DFT results

Experiment gives ScN (Fm-3m) a = 4.505 Å (NaCl type) and a density of 4.21 g/cm³ (cubic, theoretical density). When rock-salt ScN in Fm-3m is calculated with GGA-PBEsol, the length of lattice vector a is 4.466 Å, the mass density is 4.397 g/cm³, the average nearest-neighbour interatomic distance is 2.233 Å and the average distance between Sc and its 6 nearest neighbours is 2.233 Å.
We ran GGA-PBEsol on ordered Hf$_{0.5}$Zr$_{0.5}$N in R3m and found that its length of lattice vector a is 3.461 Å, its length of lattice vector c is 16.97 Å, its mass density is 8.424 g/cm³ and its average nearest-neighbour interatomic distance is 2.105 Å.
We ran LDA on Ta$_2$NbAl$_9$ in C2/m and found that its length of lattice vector a is 13.68 Å, its lattice parameter b is 5.369 Å, its length of lattice vector c is 5.013 Å, its mass density is 6.328 g/cm³, its average nearest-neighbour interatomic distance is 2.682 Å and its lattice angle β of the conventional cell is 95.87 °.
When Zr3Al (L1_2, Pm-3m) at ambient pressure is measured, a = 4.37 Å. When Zr3Al (Pm-3m) at ambient pressure is measured, the density is 5.971 g/cm³ (X-ray density). When L12 Zr$_3$Al (P = 4 GPa) is calculated with GGA-PBEsol, the length of lattice vector a is 4.279 Å, the mass density is 6.372 g/cm³, the average nearest-neighbour interatomic distance is 3.026 Å, the shortest Zr nearest-neighbour distance is 3.026 Å, the maximum first-shell bond length around zirconium is 3.026 Å and the relative volume change is -3.439 %.